Simulation summary

rhombohedral Pb3S2Se3Sn2 [R3m, rhombohedral] by GGA-PBEsol → volume 26 Å³/atom